{"compound": "Rb2AuBi", "space_group": "Cmcm", "method": "PBE", "unit-cell volume (Z = 4) [Å³]": 664.2}
{"compound": "KIn3Br4", "space_group": "Cmmm", "method": "MACE-MPA-0 (machine-learned potential)", "cell volume (16 atoms) [Å³]": 611.9}
{"compound": "Li2ScInO4", "space_group": "I-4m2", "method": "r2SCAN", "unit cell volume (Z = 2) [Å³]": 168.5}
{"compound": "Ba2SrSi6N2O12", "space_group": "P3", "method": "r2SCAN", "unit cell volume (23 atoms) [Å³]": 309.3, "volume per atom [Å³]": 13.45}
{"compound": "KCdP", "space_group": "P63/mmc", "method": "PET-OMat-S (machine-learned potential)", "conventional cell volume (6 atoms) [Å³]": 173.7}
{"compound": "beryllium", "space_group": "P63/mmc", "method": "PET-OMAD-S (machine-learned potential)", "unit cell volume (2 atoms) [Å³]": 15.64}
{"compound": "TiPtSe4", "space_group": "P2/m", "method": "r2SCAN+D3(BJ)", "volume of the conventional unit cell (6 atoms) [Å³]": 131.5}
{"compound": "NbV", "space_group": "Pm-3m", "method": "PBEsol", "unit-cell volume (2 atoms) [Å³]": 30.54}
{"compound": "Cs2InBr5", "space_group": "I4mm", "method": "SG4", "volume of the conventional unit cell (Z = 2) [Å³]": 667.6, "volume per atom [Å³]": 41.73}
{"compound": "potassium hydroxide", "space_group": "P21/c", "method": "HSE06", "unit cell volume [Å³]": 168.6, "number of atoms in the cell": 12, "volume per atom [Å³]": 14.05}
{"compound": "W3ZrS6Te2", "space_group": "Imm2", "method": "r2SCAN+D3(BJ)", "cell volume V [Å³]": 502.3, "number of atoms in the cell": 24, "volume per atom [Å³]": 20.93}
{"compound": "Ti5Ru", "space_group": "P4/mmm", "method": "r2SCAN", "unit-cell volume (Z = 1) [Å³]": 97.98}